Al$_3$Ga$_2$NiSc$_3$ in P-62m, no. 189 / WC / density of states within about 0.2 eV of the Fermi level: 0.309 states/eV per atom
BiPd$_6$Sc in P4/mmm, no. 123 / PBEsol / density of states within about 0.2 eV of the Fermi level: 0.293 states/eV per atom
LaSrSi$_2$ in Pmc2$_1$, no. 26 / PBEsol / density of states within about 0.2 eV of the Fermi level: 0.799 states/eV per atom / shear modulus (Hill average): 38.41 GPa / Young's modulus (Hill average): 94.93 GPa / Poisson's ratio (Hill average): 0.236 / longitudinal speed of sound in a polycrystal: 4.910 km/s / transverse speed of sound in a polycrystal: 2.887 km/s
SrLa2Cu3Ag3 in P-62m, +0.8% uniaxial strain along [11-20] / PBEsol / density of states within about 0.2 eV of the Fermi level: 0.649 states/eV per atom / energy relative to the unstrained cell: 0.209 meV/atom / uniaxial stress, positive in tension: 0.347 GPa